Simulation summary

DFT-PBE predicts that Ho5Ni2Bi (I4/mcm) has a cell volume of 788.2 Å³ and a number of atoms in the cell of 32.
r2SCAN+rVV10 predicts that VIrGa (P-62m) has a unit cell volume of 124.6 Å³, a number of formula units Z of 3 and a volume per atom of 13.84 Å³.
PBE+D3(BJ) gives LiCu2 (P6/mmm) a unit cell volume (Z = 1) of 36.31 Å³.
DFT-PBEsol predicts that LiVPd2 (P4/mmm) has a unit cell volume of 53.74 Å³, a number of formula units Z of 1 and a volume per atom of 13.44 Å³.
DFT (r2SCAN) predicts that Ba2SrZr3O9 (P4/mmm) has a volume of the conventional unit cell of 220.0 Å³, a number of formula units Z of 1 and a volume per atom of 14.67 Å³.
PBE+D3(BJ) predicts that CaSn2ZnO4 (P4mm) has a volume of the unit cell of 120.5 Å³ and a number of atoms in the cell of 8.
DFT (r2SCAN) gives NbTcB (Pmma) a unit cell volume of 223.2 Å³ and a number of atoms in the cell of 18.
DFT (r2SCAN) predicts that Na10Ba2O7 (Cm) has a cell volume of 622.8 Å³, a number of formula units Z of 2 and a volume per atom of 16.39 Å³.
DFT-PBEsol predicts that KLi2VO4 (I-42m) has a cell volume (16 atoms) of 197.3 Å³.
hybrid DFT (HSE06) gives CuGaSi2As4 (P-42c) a cell volume of 338.6 Å³, a number of formula units Z of 2 and a volume per atom of 21.16 Å³.
DFT (r2SCAN) predicts that MoRh2 (Cmcm) has a cell volume V of 170.0 Å³ and a number of formula units Z of 4.
hybrid DFT (HSE06) gives Na4BaO3 (Imm2) a cell volume (16 atoms) of 284.8 Å³.
DFT (r2SCAN) predicts that potassium pentachloronitrosylruthenate(II) (K2RuONCl5) (Pnma) has a unit cell volume of 959.2 Å³, a number of atoms in the cell of 40 and a volume per atom of 23.98 Å³.
r2SCAN+rVV10 gives Np2OF8 (Immm) a volume of the conventional unit cell of 381.7 Å³ and a number of formula units Z of 2.
PBE+U gives CuCrF6 (P2/c) a conventional cell volume of 193.4 Å³ and a number of atoms in the cell of 16.
r2SCAN+rVV10 gives hexagonal GST a conventional cell volume of 272.1 Å³ and a number of formula units Z of 1.
hybrid DFT (HSE06) gives Ba2Ir2Al7Ga (P2/m) a cell volume V of 255.6 Å³, a number of formula units Z of 1 and a volume per atom of 21.30 Å³.
r2SCAN+rVV10 gives LiZn2AlTe4 (Pnma) a conventional cell volume (Z = 4) of 932.5 Å³.
PET-MAD-S 1.6 (machine-learned potential) gives LiAgGa2Se3Te (P1) a unit-cell volume of 204.3 Å³ and a number of atoms in the cell of 8.
DFT-PBE predicts that Fe3C2 (I4/mmm) has a cell volume (10 atoms) of 91.93 Å³.
r2SCAN+SOC gives BaMg2Cu2 (I4/mmm) a volume of the unit cell (10 atoms) of 235.8 Å³ and a volume per atom of 23.58 Å³.
r2SCAN+rVV10 predicts that Cs3Ce2AgSe6 (C2/m) has a unit cell volume of 778.6 Å³, a number of atoms in the cell of 24 and a volume per atom of 32.44 Å³.
r2SCAN+D3(BJ)-ATM gives Cu2ZnSnSeSTe2 (Cm) a unit-cell volume (16 atoms) of 392.9 Å³.
DFT-PBEsol predicts that Ga4P3F3 (Cm) has a unit-cell volume (20 atoms) of 339.3 Å³ and a volume per atom of 16.96 Å³.
r2SCAN+rVV10 predicts that Cd2BeTe3 (Cc) has a volume of the unit cell of 1434 Å³, a number of formula units Z of 8 and a volume per atom of 29.87 Å³.
DFT-PBEsol gives TiRh2Ga (I4/mmm) a volume of the unit cell (8 atoms) of 110.7 Å³.
vdW-DF3-opt2 predicts that CsCdInS3 (Cmcm) has a cell volume V (24 atoms) of 652.3 Å³.
DFT (LDA) predicts that aluminum nitride (AlN) (P-6m2) (remark: doubtful: it relaxed to a cell whose proportions differ from the given one's by over 8%) has a unit cell volume (Z = 2) of 44.49 Å³.
DFT (LDA) gives ordered Ga0.5Al1.5S3 (Cm) a conventional cell volume of 362.8 Å³ and a number of atoms in the cell of 20.
PET-MAD-S 1.6 (machine-learned potential) predicts that RuNiGe2 (P21/m) has a unit cell volume (8 atoms) of 112.5 Å³.
DFT (LDA) predicts that Sc2WN4 (Fddd) has a volume of the unit cell of 697.1 Å³ and a number of atoms in the cell of 56.
r2SCAN+rVV10 predicts that C12H22N2O3S (Pc) has a unit-cell volume of 677.6 Å³ and a number of atoms in the cell of 80.